First-principles data

| crystal | symmetry | system | functional | remark | result |
|---|---|---|---|---|---|
| orthorhombic Ba2PtAu | Amm2, no. 38 | - | HSE12s | - | atomic volume 32.2 Å3/atom |
| MnIr(112)/HgCdTe2(112) [zincblende (110)] | - | - | r2SCAN+rVV10 | this method failed a lab check: work of separation | ideal work of separation 1.92 J m-2 |
| P(010) on MoO3(100) | - | - | r2SCAN+rVV10 with HSE06 band edges | - | valence-band offset (film minus the substrate) 3.03 eV; conduction-band offset (film minus the substrate) 0.21 eV |
| trigonal Mg2SeI2 | P-3m1, no. 164 | using the Mg2SeBr2 cell parameters | RS-DDH | - | calculated lowest direct bandgap 4.425 eV |
| Ba2ZnF6 | I4/mmm | - | r²SCAN | - | electron polaron coupling constant α 5.04; electron polaron stabilization energy 201 meV; electron-polaron mass m_pol 2.3 m0; average energy of the polar longitudinal-optic modes 37 meV |
| Mo57Ta25Zr18 metallic glass | - | - | r²SCAN | a learned potential made the glass | mass density 10.80 g/cc; average CN 12.8; average bond length d_avg 2.972 Å; formation energy per atom (E_form) 0.199 eV/atom |
| tetragonal La3YAl4 | P4/mmm, no. 123 | - | r²SCAN | - | mean Bader charge on lanthanum atoms 1.09 e; mean Bader charge on yttrium atoms 1.38 e; mean Bader charge on aluminum atoms -1.16 e |
| alpha-Mg3Bi2 | - | valence-band holes | HSE06+SOC | - | S (300 K, doping 1e+18 cm⁻³) -35 μV K⁻¹; S (300 K, doping 1e+19 cm⁻³) -35 μV K⁻¹; S (300 K, doping 1e+20 cm⁻³) -31 μV K⁻¹; S (300 K, doping 1e+21 cm⁻³) 22 μV K⁻¹ |
| SrRh2Zn2B | P4/mmm | - | r²SCAN | - | density of states at the Fermi energy 0.47 per eV per atom |
| orthorhombic Cs3InSb2 | Ibam, no. 72 | - | r2SCAN+rVV10 shifted to the HSE06 gap | - | n_∞ 2.72; high-frequency relative permittivity 7.38; refractive index n (λ = 589 nm) 3.14; zero-frequency electronic birefringence Δn(0) 0.180; Δn(589 nm) 0.627; direct absorption onset at α = 1 μm⁻¹ 1.48 eV |
| Cr5B3(001)/SrZnF4(001) | - | - | r2SCAN+rVV10 | this method failed a lab check: work of separation | ideal work of separation 1.31 J m-2 |
| hexagonal La2AsTe | P63/mmc, no. 194 | - | r²SCAN | without LO-TO splitting | top zone-centre optical mode 174 cm⁻¹ |